Computed values

With r²SCAN+rVV10, we obtain for PuPa3K3Te8 (R-3m) a net magnetization of 0.00 μB/atom. With DFT-PBEsol, we obtain for GaNi2As (Pmmn) a net magnetization of 0.00 μB/atom. Calculations on OsBiBaO6 (P312) with DFT-r2SCAN yield a net magnetization of 0.11 μB/atom. Calculations on Al2Ga5V5 (C2/m) with DFT-r2SCAN yield a net magnetization of 0.00 μB/atom. With r²SCAN+rVV10, we obtain for PaCs2I6 (Fm-3m) a net magnetization of 0.00 μB/atom. Calculations on CoNi (P4/nmm) (4 + 4 superlattice) with DFT-PBEsol yield a net magnetization of 1.10 μB/atom. Experiment gives Co0.5Ni0.5 (alloy, Fm-3m) a saturation moment per atom of 1.14 μB. Calculations on Ti4PuCa3O12 (Pm) with r²SCAN+U yield a net magnetization of 0.20 μB/atom. Calculations on C8H16CuF6N4O4 (C2/c) with r²SCAN+rVV10 yield a net magnetization of 0.00 μB/atom. With r²SCAN+U, we obtain for K2FeCO7P (P2_1/m) a net magnetization of 0.00 μB/atom. With DFT-r2SCAN, we obtain for Lu3Ir2Hg (P4/mmm) a net magnetization of 0.00 μB/atom. With DFT-r2SCAN, we obtain for NiMnSrP2 (I-4m2) a net magnetization of 0.60 μB/atom. With r²SCAN+rVV10, we obtain for PuLiNaCl5 (C2/c) a net magnetization of 0.62 μB/atom. With r²SCAN+rVV10, we obtain for (CH3NH3)2NaRuBr6 (C2/m) a net magnetization of 0.04 μB/atom. With r²SCAN+rVV10, we obtain for Ga4NiSr16Si27 (P-6m2) a net magnetization of 0.00 μB/atom. With DFT-PBEsol, we obtain for FeSiO3 (Pbca) (remark: it relaxed far from the starting structure; in its own antiferromagnetic order) a net magnetization of 0.00 μB/atom. Calculations on Ti2NiTe4 (C2/m) with DFT-r2SCAN yield a net magnetization of 0.01 μB/atom.